DFT results

When 3R-copper aluminum oxide (uniaxial strain ∥ [1-100]: +1%) is calculated with DFT (PBEsol), the energy relative to the unstrained cell is 0.648 meV/atom and the uniaxial stress, positive in tension is 2.665 GPa. When Al_Ge in La3CuGeSe7 (P63) is calculated with r²SCAN+rVV10 with HSE06 band edges, the transition level above valence band (0/-1) is 0.05 eV and the transition level below conduction band (0/-1) is 2.09 eV. When TaPt2 (Immm) is calculated with hybrid DFT (HSE06), the density of states within about 0.2 eV of the Fermi level is 0.419 states/eV per atom, the mean Fermi velocity is 7.422 10⁵ m/s, the shear modulus (Hill average) is 115.7 GPa, the Young's modulus (Hill average) is 305.2 GPa, the Poisson's ratio (Hill average) is 0.318 and the longitudinal speed of sound in a polycrystal is 4.643 km/s. When O_i in Y6WO12 (R-3) is calculated with hybrid DFT (HSE06), the transition level above valence band (+2/+1) is 0.73 eV, the transition level below conduction band (+2/+1) is 3.81 eV, the transition level above valence band (+1/0) is 1.01 eV, the transition level below conduction band (+1/0) is 3.53 eV, the transition level above valence band (0/-2) is 1.94 eV and the transition level below conduction band (0/-2) is 2.59 eV. When BaInSn4 (Immm) is calculated with DFT (LDA), the reflectance at 589 nm is 69.61 %, the refractive index at 589 nm is 2.409, the extinction coefficient at 589 nm is 4.481, the refractive index at 193 nm is 0.529 and the extinction coefficient at 193 nm is 1.878. When ZrIrSi (Pnma) is calculated with DFT (PBEsol), the density of states within about 0.4 eV of the Fermi level is 0.531 states/eV per atom, the shear modulus (Hill average) is 119.2 GPa, the Young's modulus (Hill average) is 302.5 GPa, the Poisson's ratio (Hill average) is 0.269, the longitudinal speed of sound in a polycrystal is 5.875 km/s and the transverse speed of sound in a polycrystal is 3.302 km/s. When CaCu5Ga2 (Immm) is calculated with DFT (r2SCAN), the mean Bader charge (Ca) is 1.39 e, the mean Bader charge (Cu) is -0.24 e and the mean Bader charge (Ga) is -0.10 e. We ran SCAN+rVV10 on Ga6Al3As5TeSb3 (Cm) (close pair) (remark: doubtful: it includes the strain energy of another functional's geometry) and found that its interaction energy of the pair (negative for attraction) is 0.239 eV. We ran DFT (r2SCAN) on ZnGePAs (R3m) (under 1 GPa pressure) and found that its lattice constant a is 3.910 Å, its lattice constant c is 19.12 Å, its density is 4.799 g/cm³, its mean distance to the nearest neighbour is 2.333 Å, its shortest distance from As to its first shell of neighbours is 2.494 Å and its longest distance from As to its first shell of neighbours is 2.552 Å. We ran DFT (r2SCAN) on NiPd3Cu6 (P21/m) and found that its states at the Fermi level is 0.30 per eV per atom. We ran DFT (r2SCAN) on Hf4Zn2Al5 (P2/m) and found that its reflectance (450 nm) is 51 %, its reflectance (550 nm) is 55 %, its reflectance (633 nm) is 56 % and its reflectance (650 nm) is 56 %. We ran rev-vdW-DF2 on Nb3In (Cmmm) (remark: doubtful) and found that its mean Fermi velocity is 4.356 10⁵ m/s. We ran hybrid DFT (HSE06) on the (001) surface plane of ZnMn2F6 (P42/mnm) (outermost layer half a plane of ZnF2, subsurface MnF2, from the bulk band edges) and found that its surface electron affinity is 2.04 eV. When Er7C2NI12 (P-1) is calculated with hybrid DFT (HSE06) (remark: 4f levels left out), the calculated least direct gap is 1.83 eV, the calculated band gap with spin-orbit coupling is 1.81 eV and the calculated least direct gap with spin-orbit coupling is 1.82 eV. We ran DFT (LDA) on Mg4Pd6BiSb (C2/m) (remark: doubtful: it includes the strain energy of another functional's geometry) and found that its energy of mixing from Mg2Pd3Sb and Mg2Pd3Bi in the P-3m1 structure is -0.530 meV/atom. When Al_Zn in PbZn3S4 (P-43m) (1 out of 12) is calculated with optPBE-vdW, the calculated widest gap near the Fermi level is 0.689 eV and the calculated gap between filled and empty levels is 0.000 eV. We ran DFT (r2SCAN) on Ag3OF (C2/m) and found that its permittivity at 633 nm (ε1) is 6.8 and its permittivity at 633 nm (ε2) is 4.7. When SrSbF5 (Pbcm) is calculated with DFT (r2SCAN), the strongest infrared line is 301 cm-1, the strongest infrared line's intensity is 319 km/mol, the total infrared intensity is 1971 km/mol and the highest polar longitudinal frequency is 553 cm-1. We ran HSE06+SOC on electrons in SrP2O6 (P21/c) and found that its highest power factor over relaxation time (300 K) is 2.9 ×10¹⁰ W/(m K² s), its highest power factor over relaxation time (600 K) is 8.5 ×10¹⁰ W/(m K² s) and its highest power factor over relaxation time (900 K) is 16 ×10¹⁰ W/(m K² s). We ran DFT (r2SCAN) on Sc2Co3Ir (P63/mmc) and found that its calculated band gap is 0.00 eV. When palladium thiophosphate (Pd3P2S8) (P-3m1) is calculated with OFR2, the calculated least direct gap is 1.70 eV. When Al_i in andalusite (Al2SiO5) (growth conditions most conducive to defect formation) is calculated with r²SCAN with HSE06 band edges (remark: further charges may be stable), the formation energy with Fermi level at valence band top (charge +3) is -5.93 eV, the formation energy with Fermi level at valence band top (charge +2) is -3.65 eV and the formation energy with Fermi level at valence band top (charge +1) is -0.07 eV. We ran PBEsol+U on EuIr4In2Ge4 (I-42m) and found that its electronic permittivity is 22.4, its ionic permittivity is 16.0, its refractive index is 4.73, its birefringence is 0.439, its reflectance below the gap is 0.424 and its electronic polarisability is 43.6 Å³ per formula unit. We ran r²SCAN with HSE06 band edges on O_P in Cu4SiP8 (I41/a) (Wyckoff position 16f (0.09, 0.14, 0.37), at the chemical potential limit most favorable to the defect) and found that its formation energy with Fermi level at valence band top (charge +1) is 2.21 eV, its formation energy with Fermi level at valence band top (charge 0) is 3.79 eV and its formation energy with Fermi level at valence band top (charge -1) is 4.21 eV. We ran EAM (force field) on FePd3Ag (Cmcm) and found that its volume is 14.6 Å³ per atom. We ran DFT (r2SCAN) on SrIrZnGa2 (P4/mmm) and found that its electrons per atom (filled shells, Ir 5d) is 8.2, its band centre from the Fermi level (filled shells, Ir 5d) is -3.76 eV, its electrons per atom (filled shells, Zn 3d) is 10, its band centre from the Fermi level (filled shells, Zn 3d) is -7.66 eV, its electrons per atom (filled shells, Ga 4s) is 1.4 and its band centre from the Fermi level (filled shells, Ga 4s) is -6.93 eV. When a vanadium dopant on a molybdenum site in BaMoF6 (R-3) (1 out of 4) is calculated with DFT (PBEsol), the density of states within about 0.4 eV of the Fermi level is 0.519 states/eV per atom, the spin polarisation near the Fermi level is 99.99 %, the net spin moment of the cell is 7 μB and the largest spin moment on one atom is 1.200 μB. When Mg3AgAl3Ge2 (P-62m) is calculated with DFT (r2SCAN), the plasma frequency is 4.35 eV, the rms Fermi velocity is 7.09 ×10⁵ m/s, the resistivity times mean free path is 19.1 ×10⁻¹⁶ Ω m², the lowest plasma frequency is 4.28 eV, the highest plasma frequency is 4.39 eV and the resistivity times mean free path along best axis is 18.4 ×10⁻¹⁶ Ω m². We ran DFT (r2SCAN) on BaPd4Pt (Cmmm) and found that its interband ε2 (0.5 eV) is 48, its interband ε2 (0.75 eV) is 33, its interband ε2 (1 eV) is 29, its interband ε2 (1.25 eV) is 30, its interband ε2 (1.5 eV) is 28 and its interband ε2 (2 eV) is 18. When holes in the valence band of 3C-silicon carbide (F-43m) is calculated with HSE06+SOC, the Seebeck coefficient at 900 K (doping 1e+18 per cm³) is 760 μV/K, the Seebeck coefficient at 900 K (doping 1e+19 per cm³) is 562 μV/K, the Seebeck coefficient at 900 K (doping 1e+20 per cm³) is 364 μV/K and the Seebeck coefficient at 900 K (doping 1e+21 per cm³) is 175 μV/K. When Ni_Cu in YCuOSe (P4/nmm) (1 out of 8) is calculated with r²SCAN+rVV10, the net spin moment of the cell is 1 μB and the largest spin moment on one atom is 0.722 μB. We ran DFT (r2SCAN) on InZrTaO6 (P-31c) and found that its energy above hull is 106 meV/atom, its cohesive energy is 6.57 eV/atom, its density is 7.17 g/cm³ and its formation energy with spin-orbit coupling is -2.894 eV/atom.